r2SCAN meta-GGA gives trigonal AlCu<sub>2</sub>Ba<sub>2</sub>F<sub>11</sub> (P3<sub>2</sub>, no. 145) a magnetic moment per formula unit of 0.00 μB. HSE06 hybrid DFT gives rhombohedral Ni<sub>3</sub>Co (R-3m, no. 166) (remark: doubtful: the cell isn't fully relaxed) a total spin moment of 4.66 μB per formula unit. rev-vdW-DF2 gives Ho2PtBr2 (R-3m) (remark: 4f moments left out) a net magnetic moment of 0.00 μB/formula unit. r2SCAN meta-GGA predicts that trigonal BiInBa (P3m1, no. 156) has a magnetic moment of 0.00 μB per formula unit. r2SCAN meta-GGA gives orthorhombic Nb<sub>2</sub>CuO<sub>6</sub> (remark: the magnetic order is undecided) a total spin moment per formula unit of 1.00 μB. r2SCAN meta-GGA gives orthorhombic HfCuKSe<sub>3</sub> (Cmcm, no. 63) a net moment per formula unit of 0.00 μB. r2SCAN meta-GGA gives Cs2KMg2F7 (I4/mmm) a net moment of 0.00 μB/formula unit. DFT (PBEsol) predicts that tetragonal NiPt<sub>4</sub>Mn<sub>4</sub> (I4/mmm, no. 139) (remark: not the ground state) has a total magnetic moment per formula unit of 14.61 μB. r2SCAN meta-GGA gives hexagonal Be<sub>2</sub>Pt<sub>3</sub>Dy (P6/mmm, no. 191) (remark: 4f moments left out) a total magnetic moment of 0.00 μB per formula unit. r2SCAN meta-GGA predicts that hexagonal BiAuEu (P6<sub>3</sub>mc, no. 186) has a net magnetic moment of 7.0 μB/formula unit. r2SCAN meta-GGA gives DyFe3Te4 (C2/m) (remark: 4f moments left out) a net magnetic moment of 0.00 μB per formula unit. r2SCAN+D4 predicts that orthorhombic HfPI (Pmmn, no. 59) has a total magnetic moment of 0.00 μB per formula unit.